First-principles data

We ran HSE06 with r2SCAN's spin-orbit shift on a MgI2/Mo0.5W0.5S2 heterobilayer and found that its calculated energy gap of the bottom layer is 2.05 eV and its calculated energy gap of the top layer is 4.25 eV.
We ran HSE06 with r2SCAN's spin-orbit shift on In2Se3-oct on GeI2 and found that its calculated energy gap of the bottom layer is 2.665 eV and its calculated energy gap of the top layer is 1.504 eV.
When a HfSSe/ZrSSe heterobilayer is calculated with HSE06 with r2SCAN's spin-orbit shift, the calculated energy gap of the bottom layer is 1.38 eV and the calculated energy gap of the top layer is 1.41 eV.